Q: What does PBEsol + SOC give for Se2Ta5 (I4/mmm, no. 139)?
A: The ħω_ph at 50% of cumulative ρ(77 K) is 13 meV.